Calculated properties

## MnRh2Zn6 (space group C2/m)
r2SCAN meta-GGA results
log moment slope with log volume: 0.34
hydrostatic bulk modulus: 131 GPa

## MnAl (space group Pmma)
r2SCAN meta-GGA results
log moment slope with log volume: 0.99
hydrostatic bulk modulus: 88.7 GPa

## La4YAg (space group P4/mmm)
r2SCAN meta-GGA results
log moment slope with log volume: 1.44
hydrostatic bulk modulus: 31.3 GPa

## Zr4Cu2O (space group Fd-3m)
r2SCAN meta-GGA results
log moment slope with log volume: 2.15
hydrostatic bulk modulus: 144 GPa

## MnIr2Ga4 (space group R-3m)
r2SCAN meta-GGA results
log moment slope with log volume: 0.69
hydrostatic bulk modulus: 164 GPa

## CuTi2S4 (space group R-3m)
r2SCAN meta-GGA results
log moment slope with log volume: 1.33
hydrostatic bulk modulus: 98.6 GPa

## Mn5ZnGa2 (space group I4/mmm)
r2SCAN meta-GGA results
log moment slope with log volume: 1.27

## HfTa2Te6 (space group C2/m)
r²SCAN+rVV10 results
log moment slope with log volume: 6.18
hydrostatic bulk modulus: 28.8 GPa

## Ba6AgP2 (space group P-31m)
r²SCAN+rVV10 results
log moment slope with log volume: -0.74

## Eu3GaP3 (space group Cmce)
r²SCAN+rVV10 results
log moment slope with log volume: 0.02
hydrostatic bulk modulus: 57.4 GPa

## Ti2TaPt (space group P42/mmc)
r2SCAN meta-GGA results
log moment slope with log volume: 3.26
hydrostatic bulk modulus: 192 GPa

## Ca6GaSb2 (space group P-62m)
r²SCAN+rVV10 results
log moment slope with log volume: -0.01
hydrostatic bulk modulus: 37.8 GPa

## YCrSi2 (space group Cmcm)
r2SCAN meta-GGA results
log moment slope with log volume: 1.22
hydrostatic bulk modulus: 96.0 GPa

## Sr6AlRu2O12 (space group C2/m)
r2SCAN meta-GGA results
log moment slope with log volume: 0.11
hydrostatic bulk modulus: 135 GPa

## VCr7 (space group I4/mmm)
r2SCAN meta-GGA results
log moment slope with log volume: 1.71
hydrostatic bulk modulus: 116 GPa

## Sr2Ca6Au (space group Fm-3m)
r2SCAN meta-GGA results
log moment slope with log volume: 1.14
hydrostatic bulk modulus: 18.2 GPa

## V6FeRu (space group Cmmm)
r2SCAN meta-GGA results
log moment slope with log volume: 15.2
hydrostatic bulk modulus: 171 GPa

## Mg2Co2In (space group Immm)
r2SCAN meta-GGA results
log moment slope with log volume: 1.13
hydrostatic bulk modulus: 73.4 GPa

## YCoNi2Ga4 (space group R-3m)
r2SCAN meta-GGA results
log moment slope with log volume: 1.20
hydrostatic bulk modulus: 114 GPa

## La5Sc4Ga4 (space group I4/m)
r2SCAN meta-GGA results
log moment slope with log volume: 1.78
hydrostatic bulk modulus: 50.5 GPa

## V6RhAu (space group Pm-3)
r2SCAN meta-GGA results
log moment slope with log volume: 6.43
hydrostatic bulk modulus: 192 GPa

## GdOs2B2 (space group Fddd)
r2SCAN meta-GGA results
log moment slope with log volume: 0.08
hydrostatic bulk modulus: 207 GPa

## FeGeAsO (space group Pmc21)
r2SCAN meta-GGA results
log moment slope with log volume: 0.47
hydrostatic bulk modulus: 69.6 GPa

## CoPt6In (space group P4/mmm)
r2SCAN meta-GGA results
log moment slope with log volume: 0.60
hydrostatic bulk modulus: 228 GPa

## Ta2FeRu5B2 (space group P4/mbm)
r2SCAN meta-GGA results
log moment slope with log volume: 0.65
hydrostatic bulk modulus: 290 GPa

## Ba2Nd2Co4O11 (space group P2/m)
r²SCAN+U results
remark: 4f moments left out
log moment slope with log volume: 0.21
hydrostatic bulk modulus: 144 GPa

## La6PdAl2 (space group P-62m)
r2SCAN meta-GGA results
log moment slope with log volume: 4.31
hydrostatic bulk modulus: 34.6 GPa

## HfCo2Al5 (space group I4/mmm)
r2SCAN meta-GGA results
log moment slope with log volume: 7.30
hydrostatic bulk modulus: 137 GPa

## Fe3Pt3Cu2 (space group Immm)
r2SCAN meta-GGA results
log moment slope with log volume: 0.35
hydrostatic bulk modulus: 201 GPa

## Sc3Zr3FeTe2 (space group P-62m)
r2SCAN meta-GGA results
log moment slope with log volume: 2.87
hydrostatic bulk modulus: 80.8 GPa

## Cu2AsO4 (space group I41/amd)
r2SCAN meta-GGA results
log moment slope with log volume: 0.15
hydrostatic bulk modulus: 34.7 GPa

## Mg4MnPd5 (space group P4/mmm)
r2SCAN meta-GGA results
log moment slope with log volume: 0.24
hydrostatic bulk modulus: 110 GPa